{"formula": "Ni₂SbTe", "sg": "P6̄m2, #187", "xc": "r2SCAN", "unit cell volume [Å³]": 70.84, "number of atoms in the cell": 4}
{"formula": "H₄Mg₂Pd", "sg": "I4/mmm, #139", "xc": "LDA", "unit cell volume [Å³]": 120.6, "number of atoms in the cell": 14}
{"formula": "CdLuNO", "sg": "Pmma, #51", "xc": "rev-vdW-DF2", "conventional cell volume [Å³]": 123.4, "number of atoms in the cell": 8}
{"formula": "CuMgBeAlS4", "sg": "Pc", "xc": "r2SCAN", "cell volume [Å³]": 292.5, "number of atoms in the cell": 16, "volume per atom [Å³]": 18.28}
{"formula": "Cs2TeI6", "sg": "Fm-3m", "xc": "PET-MAD-S 1.6 (machine-learned potential)", "volume of the conventional unit cell [Å³]": 1663, "number of atoms in the cell": 36, "volume per atom [Å³]": 46.20}
{"formula": "AuCNS", "sg": "R3m, #160", "xc": "PBEsol", "unit-cell volume (hexagonal axes, Z = 3) [Å³]": 247.7}
{"formula": "Ga3Al2P4As", "sg": "R3m", "xc": "r2SCAN", "volume of the unit cell (hexagonal axes, 30 atoms) [Å³]": 624.4, "volume per atom [Å³]": 20.81}
{"formula": "CMo₂", "sg": "P3̄m1, #164", "xc": "r²SCAN+rVV10", "unit cell volume (3 atoms) [Å³]": 37.21, "volume per atom [Å³]": 12.40}